formula  symmetry  functional  result
tetragonal Ni₂Au₂In  P4/mbm  r²SCAN  number of electrons in occupied 5p states per In atom 2.3; occupied In 5p band center relative to the Fermi level -3.97 eV
monoclinic BiRuS  P2₁/c  r²SCAN  number of electrons in occupied 3p states per S atom 4.3; VBM-referenced center of mass of the occupied S 3p partial DOS -4.70 eV
monoclinic Tl₂BaNb₂O₇  C2/m  r2SCAN+rVV10  number of electrons in occupied 4d states per Nb atom 2.6; VBM-referenced center of mass of the occupied Nb 4d partial DOS -4.06 eV; number of electrons in occupied 2p states per O atom 4.9; VBM-referenced center of mass of the occupied O 2p partial DOS -2.59 eV
monoclinic Eu(CO₃)F  C2  r²SCAN  number of electrons in occupied 2p states per O atom 4.7; VBM-referenced center of mass of the occupied O 2p partial DOS -3.26 eV; number of electrons in occupied 2p states per F atom 5.5; VBM-referenced center of mass of the occupied F 2p partial DOS -3.77 eV